compound, space group, case, functional, remark, result
CuScS2 (11-20)/SrTiO3 (100) stack, -, -, r²SCAN+rVV10, -, work of separation 1.17 J/m²; shortest distance across 2.01 Å; interface dipole 0.884 eV
Cu2TiO5, C2, -, r2SCAN, the magnetic order is undecided, largest atomic moment 0.52 μB; magnetisation 0.09 T; lead of parallel spins over the best other order -4 meV per magnetic atom
a-B0.53Mg0.47O0.784N0.32, -, -, r²SCAN+rVV10, a learned potential made the glass, electronic dielectric constant 2.87; static dielectric constant 7.55
MgY2ScAs, P4/mmm, -, SCAN+rVV10, -, density of states within about 0.2 eV of the Fermi level 0.964 states/eV per atom
zinc-blende GaP, -, "diffusion of gallium-site magnesium via gallium vacancies, charge state -4", HSE06, "The guest and the vacancy have formal charges of one sign, so they may repel, and be kept together only by the definition; In r2SCAN a form with the empty site further from the guest, or the host further rearranged, lies up to 0.3 eV below the lowest compact form; The r2SCAN search in 216 sites also met a path whose top is at only about 1.8 eV; this method missed its lab check", migration barrier (in all three dimensions) 2.14 eV
In2Ga2PAs3, P3m1, +3.6% strain applied along the [0001] axis, PBEsol, -, lowest optical phonon at the zone centre (negative if imaginary) 38.87 cm⁻¹
SrLaVO4, Cc, -, r2SCAN, -, bulk modulus 140 GPa
TiFe6Ga6, Immm, -, r2SCAN, -, "electrons per atom (filled shells, Ti 3d) 2.9; band centre from the Fermi level (filled shells, Ti 3d) -1.69 eV; electrons per atom (filled shells, Fe 3d) 6.8; band centre from the Fermi level (filled shells, Fe 3d) -2.63 eV; electrons per atom (filled shells, Ga 4s) 1.2; band centre from the Fermi level (filled shells, Ga 4s) -6.82 eV"
SrCaHf2O6, R3, (10-14) facet, r²SCAN+rVV10, -, surface energy 1.8 J/m2
CaPtO3, Pnma, temperature: 300 K, r2SCAN, -, frequency below which heat is carried in 100 nm grains (50%) 82 cm-1; frequency below which heat is carried in 100 nm grains (90%) 345 cm-1
MgZn7O8, P3m1, "(10-10) facet, Zn2O2-terminated, with Zn2O2 and Zn2O2 beneath, from the bulk band edges", HSE06, -, surface electron affinity 4.3 eV
SnSeTe, C2/m, "(100) surface, 17.5 Å film", optB86b-vdW, -, work function 5.2 eV